DFT results

DFT (PBEsol) predicts that AsSb in C2/m, #12 has a bulk modulus of 49 GPa. PET-OMat-S (machine-learned potential) gives F₆FeW in Fm3̄m, #225 a bulk modulus of 74 GPa. r2SCAN meta-GGA predicts that EuKO₃Pd in C2/m, #12 has a bulk modulus of 82 GPa. r2SCAN meta-GGA predicts that IrRhW in P2₁/m, #11 has a bulk modulus of 340 GPa. DFT (PBEsol) gives Mg₄N₆NbTa in Cm, #8 a bulk modulus of 115 GPa. r2SCAN meta-GGA gives Co₃Ga₄Li in Pmmm, #47 a bulk modulus of 127 GPa. DFT (PBEsol) predicts that Au₃In₈Pd₂ in Cmmm, #65 has a bulk modulus of 82 GPa. r2SCAN meta-GGA gives As₈Ra in P1̄, #2 a bulk modulus of 31 GPa.